[MACE-MPA-0 (machine-learned potential)] TiTe2 [Pbcn]: volume of the unit cell = 330.2 Å³, number of atoms in the cell = 12, volume per atom = 27.52 Å³
[DFT (LDA)] orthorhombic MoNbS4 [Pmmn, #59]: volume of the conventional unit cell (12 atoms) = 210.1 Å³
[PET-OMAD-S (machine-learned potential)] monoclinic Li2InBiTe4 [P2/m, #10]: unit cell volume = 217.4 Å³, number of atoms in the cell = 8
[DFT (LDA)] trigonal InGa3P4 [P3m1, #156]: cell volume = 169.1 Å³, number of formula units Z = 1, volume per atom = 21.14 Å³
[DFT (r2SCAN)] rhombohedral BaGdO3 [R-3c, #167]: cell volume (hexagonal axes) = 501.9 Å³, number of formula units Z = 6, volume per atom = 16.73 Å³
[DFT (r2SCAN)] orthorhombic Mg2Pd [Pnma, #62]: cell volume V (Z = 4) = 210.4 Å³
[MACE-MPA-0 (machine-learned potential)] orthorhombic MnTe [Cmcm, #63] (remark: doubtful: it relaxed to a cell whose proportions differ from the given one's by over 8%): conventional cell volume = 191.4 Å³, number of atoms in the cell = 8
[DFT (r2SCAN)] LiPtIn2 [Fm-3m]: volume of the conventional unit cell (Z = 4) = 280.0 Å³
[DFT (r2SCAN)] orthorhombic Na2FeO3 [Cmc21, #36]: volume of the conventional unit cell = 327.4 Å³, number of atoms in the cell = 24, volume per atom = 13.64 Å³
[HSE06+D3(BJ)] monoclinic ordered LaTe0.25Se0.75At [Cm, #8]: unit-cell volume (24 atoms) = 902.9 Å³
[DFT-PBEsol] fcc Cu: volume of the conventional unit cell = 45.57 Å³, number of atoms in the cell = 4
[BEEF-vdW] Co8SnGe [C2/m]: conventional cell volume = 272.2 Å³, number of formula units Z = 2
[DFT-PBEsol] monoclinic SiO2 [P21/c, #14]: unit-cell volume = 1179 Å³, number of atoms in the cell = 72, volume per atom = 16.37 Å³
[PET-MAD-S 1.6+D3(BJ) (machine-learned potential)] monoclinic LiYCl4 [C2/m, #12]: cell volume V (12 atoms) = 296.4 Å³
[PET-OMAD-S (machine-learned potential)] trigonal Hf3Nb3C4 [P3m1, #156]: unit cell volume (Z = 1) = 140.3 Å³
[DFT (r2SCAN)] LaLuAl2O6 [R32]: unit cell volume (hexagonal axes, Z = 3) = 313.2 Å³
[DFT-PBEsol] In4SeS3 [Pm]: unit cell volume = 189.8 Å³, number of atoms in the cell = 8, volume per atom = 23.73 Å³
[DFT-PBEsol] body-centered cubic Ag: unit cell volume = 33.49 Å³, number of atoms in the cell = 2
[DFT (r2SCAN)] orthorhombic CaRuIn [Pnma, #62]: unit-cell volume = 262.9 Å³, number of atoms in the cell = 12
[r2SCAN+U] tetragonal MnFe2O4 [I-42d, #122]: unit cell volume = 360.6 Å³, number of formula units Z = 4, volume per atom = 12.88 Å³
[DFT (r2SCAN)] orthorhombic SrTa3Au [Pmma, #51]: conventional cell volume = 1838 Å³, number of atoms in the cell = 80
[hybrid DFT (HSE06)] TlSnBr3 [R3c]: unit cell volume (hexagonal axes) = 1229 Å³, number of atoms in the cell = 30
[PET-OMat-S (machine-learned potential)] monoclinic Cr3FeCo4 [P2/m, #10]: conventional cell volume (Z = 2) = 170.3 Å³
[rev-vdW-DF2] tetragonal TeI2 [P42/mnm, #136]: conventional cell volume (6 atoms) = 283.0 Å³